Calculated properties

r²SCAN run on Sr3Ni2Ga3 (space group C2/m) finished: real part ε1 of the complex permittivity for 633 nm light = -4.8, ε2 at 633 nm = 11
r²SCAN run on LaMgGa (space group Pnma) finished: real part ε1 of the complex permittivity for 633 nm light = 1.1, ε2 at 633 nm = 30
r²SCAN run on TaFe5 (space group Cmmm) finished: real part ε1 of the complex permittivity for 633 nm light = 0.33, ε2 at 633 nm = 27
r²SCAN run on YNi4Cu8 (space group I4/mmm) finished: real part ε1 of the complex permittivity for 633 nm light = -4.7, ε2 at 633 nm = 20
r²SCAN run on NiPdSi (space group P-62m) finished: real part ε1 of the complex permittivity for 633 nm light = -2.7, ε2 at 633 nm = 17
r²SCAN run on Sr2IrSn2 (space group C2/m) finished: real part ε1 of the complex permittivity for 633 nm light = 3.2, ε2 at 633 nm = 12
r²SCAN run on La2AgGa3 (space group P3m1) finished: real part ε1 of the complex permittivity for 633 nm light = 0.35, ε2 at 633 nm = 24
r²SCAN run on Sc3Ru2Rh (space group P4/mmm) finished: real part ε1 of the complex permittivity for 633 nm light = 2.3, ε2 at 633 nm = 10
r²SCAN run on Ca2NiPdZn (space group Imm2) finished: real part ε1 of the complex permittivity for 633 nm light = -5.6, ε2 at 633 nm = 12
r²SCAN run on Pd6GeSi2 (space group P-62m) finished: real part ε1 of the complex permittivity for 633 nm light = 5.8, ε2 at 633 nm = 22
r²SCAN run on Pd3PtB2 (space group Pm) finished: real part ε1 of the complex permittivity for 633 nm light = 4.6, ε2 at 633 nm = 16
r²SCAN run on CoCu7 (space group Fm-3m) finished: real part ε1 of the complex permittivity for 633 nm light = -16, ε2 at 633 nm = 13